Simulation summary

orthorhombic B6Lu2Ru (space group Pbam, orthorhombic) / DFT (r2SCAN) / volume 10 Å3/atom